DFT results

Formula; Symmetry; Method; Remark; Result
FeGeS2; Pnma, #62; r2SCAN+rVV10; -; "max. atomic moment 3.12 μB; magnetisation μ0M 0.00 T; magnetic energy difference ΔE = E_other − EFM (lowest-energy other order) -128.7 meV per magnetic atom"
CoSnAs; Pmn21, #31; r2SCAN+rVV10; -; "max. atomic moment 0.61 μB; magnetisation μ0M 0.00 T; modulus of the electron spin polarization P(EF) 0.00 %; magnetic energy difference ΔE = E_other − EFM (lowest-energy other order) -4.7 meV per magnetic atom"
Ge2MoO6; C2/c, #15; r2SCAN+U; -; "max. atomic moment 1.07 μB; magnetisation μ0M 0.20 T; magnetic energy difference ΔE = E_other − EFM (lowest-energy other order) 1 meV per magnetic atom"
Ti6In2N; I4/mmm, #139; DFT-r2SCAN; the magnetic order is undecided; "max. atomic moment 0.44 μB; magnetisation μ0M 0.22 T; modulus of the electron spin polarization P(EF) 51 %"
ScZrFe4; F-43m, #216; DFT-r2SCAN; -; "max. atomic moment 2.51 μB; magnetisation μ0M 0.92 T; modulus of the electron spin polarization P(EF) 19 %; magnetic energy difference ΔE = E_other − EFM (lowest-energy other order) 177 meV per magnetic atom"
Ba2LuO3(O2); Cm, #8; DFT-r2SCAN; the magnetic order is undecided; "max. atomic moment 0.31 μB; magnetisation μ0M 0.09 T; magnetic energy difference ΔE = E_other − EFM (lowest-energy other order) 0.0 meV per magnetic atom"
Ti4Sn11WO32; Fmm2, #42; r2SCANh; -; "max. atomic moment 0.64 μB; magnetisation μ0M 0.00 T"
Ce3Au2Bi2Sb; P63/mmc, #194; r2SCAN+rVV10; the magnetic order is undecided; "max. atomic moment 1.08 μB; magnetisation μ0M 0.05 T; modulus of the electron spin polarization P(EF) 15 %; magnetic energy difference ΔE = E_other − EFM (lowest-energy other order) -28 meV per magnetic atom"
ScAl; Cmcm, #63; DFT-r2SCAN; the magnetic order is undecided; "max. atomic moment 0.23 μB; magnetisation μ0M 0.13 T; modulus of the electron spin polarization P(EF) 23 %; magnetic energy difference ΔE = E_other − EFM (lowest-energy other order) 1 meV per magnetic atom"
Mg4CdZnNiO7; R3m, #160; r2SCAN+U; -; "max. atomic moment 1.69 μB; magnetisation μ0M 0.00 T; magnetic energy difference ΔE = E_other − EFM (lowest-energy other order) -2 meV per magnetic atom"
Ni5SiO8; C2/m, #12; r2SCAN+U; -; "max. atomic moment 1.66 μB; magnetisation μ0M 0.00 T; magnetic energy difference ΔE = E_other − EFM (lowest-energy other order) -30 meV per magnetic atom"
Ag24FeP23S24; Cm; DFT-r2SCAN; -; "max. atomic moment 2.75 μB; magnetisation μ0M 0.00 T; magnetic energy difference ΔE = E_other − EFM (lowest-energy other order) -8 meV per magnetic atom"